Simulation summary

CaPd2Ag10 (space group Fmmm) / DFT-r2SCAN / mean Bader charge on calcium atoms 1.48 e / mean Bader charge on palladium atoms -0.34 e / mean Bader charge on silver atoms -0.08 e
Sr-La-Pt compound Sr₂LaPt₉ (space group #166) / DFT-r2SCAN / B0 158 GPa
DyPdZn (space group P-62m) / DFT-r2SCAN / Dy 5d partial density of states at the Fermi level per eV per Dy atom 1.12 / Pd 4d partial density of states at the Fermi level per eV per Pd atom 0.16 / Zn 3d partial density of states at the Fermi level per eV per Zn atom 0.008
Ni₆CuGe (nickel copper germanide) (space group #187) / DFT-PBEsol / N(E) within ~0.4 eV of EF 1.269 states/eV per atom / spin polarisation of the electronic states near the Fermi level -28.16 % / largest on-site spin moment 0.293 μ_B
Ca₃GeSe₄ (space group #25) / r2SCAN+rVV10 and r2SCAN / elastic modulus c44 22.7 GPa / elastic modulus c55 46.3 GPa / elastic modulus c66 24.8 GPa
Sc-Ir-Al compound Sc₂Ir₃Al₉ (space group #63) / DFT-r2SCAN / lightness (L*) 75 / a* coordinate in CIELAB color space 0.00 / CIELAB b* 2 / CIELAB chroma C* 2
Ni₅SnSe₂ (nickel tin selenide) (space group #139), two-dimensional crystal, 1 layer / rVV10 / vacuum work function 4.84 eV
Sr3Pt7Cu2 (space group R-3m) / DFT-r2SCAN / absorptive part of the interband relative permittivity at 0.5 eV 43 / absorptive part of the interband relative permittivity at 0.75 eV 29 / absorptive part of the interband relative permittivity at 1 eV 26 / absorptive part of the interband relative permittivity at 1.25 eV 32 / absorptive part of the interband relative permittivity at 1.5 eV 41 / absorptive part of the interband relative permittivity at 2 eV 23
La₃CrS₆ (lanthanum chromium sulfide) (space group #58) / DFT-r2SCAN / Pugh ratio (K/G) 1.99 / longitudinal speed of sound 5.19 km s⁻¹ / transverse sound velocity 2.85 km s⁻¹ / mean sound velocity vm 3.17 km s⁻¹ / ΘD 334 K / minimum lattice thermal conductivity 0.76 W/m·K
Na-In compound Na₂In (space group #20) / DFT-r2SCAN / mean Bader atomic volume of sodium 13.4 Å^3 / mean Bader atomic volume of indium 61.1 Å^3
Sn₃S₅ (tin sulfide) (space group #12) / r2SCAN+rVV10 / ρ_calc 4.19 g/cm3 / ΔE vs. competing phases 33 meV/atom / cohesive energy per atom 3.71 eV per atom
Sc-Ag-Au compound Sc₂Ag₃Au (space group #99) / DFT-r2SCAN / B0 106 GPa